CaLaN₈Ta₄ [Amm2] | r2SCAN | unit cell volume (28 atoms) 339.1 Å³
AlPOS3 [P1] | B3PW91 | unit cell volume (6 atoms) 129.4 Å³
As₃La₃Sb₂Ta [P6₃/mcm] | r2SCAN | unit cell volume (18 atoms) 468.4 Å³
AlIn₃N₂PSb [Cm] | r2SCAN | unit cell volume (Z = 2) 331.6 Å³
orthorhombic PtSi | r2SCAN | unit cell volume (Z = 4) 120.6 Å³
Co₆NbW [P-6m2] | MACE-MPA-0 (machine-learned potential) | unit cell volume 95.32 Å³ | number of atoms in the cell 8
VZn6 [C2/m] | r2SCAN | unit cell volume 409.9 Å³ | number of formula units Z 4
Ge₂NiPd [Pmc2₁] | PBEsol | unit cell volume 115.6 Å³ | number of atoms in the cell 8
Ga₂PdSc₄Zn [R-3m] | r²SCAN+D3(BJ)-ATM | unit cell volume (hexagonal axes) 437.1 Å³ | number of atoms in the cell 24
SnZrCl6 [R-3] | r²SCAN+D3(BJ) | unit cell volume (hexagonal axes, Z = 3) 652.5 Å³ | volume per atom 27.19 Å³
H₆SiSr [R-3] | r²SCAN+rVV10 | unit cell volume (hexagonal axes, Z = 3) 226.1 Å³
As₂Ga₄PSb [I-4] | HSE06 | unit cell volume 378.3 Å³ | number of formula units Z 2
Co₇Li₁₁Mn₂O₂₀ [P-1] | r²SCAN+U | unit cell volume (40 atoms) 321.6 Å³
CaS₂ [P-3m1] | r²SCAN+D3(BJ) | unit cell volume (Z = 1) 69.74 Å³
S₄SeZn₅ [R3m] | PBE | unit cell volume (hexagonal axes) 625.4 Å³ | number of formula units Z 3 | volume per atom 20.85 Å³
hexagonal Ni₂Si | LDA | unit cell volume (Z = 2) 61.81 Å³
CsBeVTe3 [P21/m] | r²SCAN+rVV10 | unit cell volume 374.5 Å³ | number of atoms in the cell 12
As₄Ga₃In₃Sb₂ [Cm] | r²SCAN+D3(BJ)-ATM | unit cell volume (24 atoms) 651.8 Å³
Bi7V8ReO32 [P1] | HSEsol | unit cell volume (48 atoms) 622.6 Å³ | volume per atom 12.97 Å³
FeKO₂ [Pna2₁] | PBE+U | unit cell volume (Z = 4) 267.8 Å³
Co₉NiTa₂ [P4/mmm] | PBEsol | unit cell volume 135.6 Å³ | number of formula units Z 1
ordered Zr₂.₅Ti₁.₅PdAu [Imm2] | PBEsol | unit cell volume (24 atoms) 446.1 Å³ | volume per atom 18.59 Å³
CHfNb [R3m] | SCAN | unit cell volume (hexagonal axes, 9 atoms) 135.7 Å³ | volume per atom 15.08 Å³
InPd₄Sb₃ [Imm2] | PBEsol | unit cell volume 318.7 Å³ | number of atoms in the cell 16 | volume per atom 19.92 Å³